Ga8Te3Se in Amm2 by MACE-MPA-0 (machine-learned potential) -> mean atomic volume 24.1 A^3/atom
MnFeSi3 in P-4c2 by DFT (r2SCAN) -> mean atomic volume 12.2 A^3/atom
MgAg2Ga3 in Pmc2_1 by DFT (r2SCAN) -> mean atomic volume 17.7 A^3/atom
CaMgZnAl in F-43m, at 4.5 GPa by hybrid DFT (HSE06) -> mean atomic volume 19.7 A^3/atom